When orthorhombic Mg₄BeZnS₄Se₂ [Amm2, #38] is calculated with PET-OMat-S+D3(BJ) (machine-learned potential), the unit cell volume (24 atoms) is 412.1 Å³.
When trigonal HfNbInC [P3̄m1, #164] is calculated with OFR2, the unit cell volume (8 atoms) is 131.3 Å³.
When tetragonal Pd₆SbTe₂ [I4mm, #107] is calculated with HSE, the unit cell volume (18 atoms) is 342.7 Å³.
We ran r2SCAN+rVV10 on orthorhombic ZnAl₄Se₃ [Pmn2₁, #31] and found that its unit cell volume (16 atoms) is 381.6 Å³ and its volume per atom is 23.85 Å³.
When tetragonal Ti₃In [P4/mmm, #123] is calculated with HSE, the unit cell volume (Z = 1) is 72.16 Å³.
When orthorhombic Zr₂Cu₃AgSn₄ [C222, #21] is calculated with r²SCAN, the unit cell volume (Z = 2) is 393.0 Å³.
We ran AM05 on NbTa3CN3 [P3m1] and found that its unit cell volume is 86.28 Å³ and its number of formula units Z is 1.
We ran r2SCAN+rVV10 on orthorhombic potassium magnesium chloride and found that its unit cell volume is 472.2 Å³, its number of formula units Z is 4 and its volume per atom is 23.61 Å³.
When trigonal Al₆P₅N [P31m, #157] is calculated with GGA-PBEsol, the unit cell volume is 219.7 Å³, the number of atoms in the cell is 12 and the volume per atom is 18.31 Å³.
We ran r2SCAN+rVV10 on orthorhombic BaCuSb₂ [Cmcm, #63] and found that its unit cell volume is 439.2 Å³ and its number of atoms in the cell is 16.
We ran r2SCAN+rVV10 on K2CdO2 [Pbcn] and found that its unit cell volume is 374.0 Å³ and its number of formula units Z is 4.
When monoclinic InZnSiN₃ [Cc, #9] is calculated with revPBE, the unit cell volume is 298.4 Å³ and the number of formula units Z is 4.
When tetragonal Ti₃VRh₄ [I4/mmm, #139] is calculated with PET-OMat-S (machine-learned potential), the unit cell volume (16 atoms) is 235.2 Å³.
We ran GGA-PBEsol on PbGe2 [C2/m] and found that its unit cell volume is 337.4 Å³ and its number of formula units Z is 4.
We ran r2SCAN+rVV10 on tetragonal Zr₂Bi [I4/mmm, #139] and found that its unit cell volume (6 atoms) is 139.9 Å³.
When orthorhombic PbAg₂GeO₄ [I222, #23] is calculated with MACE-MPA-0 (machine-learned potential), the unit cell volume (Z = 2) is 247.2 Å³.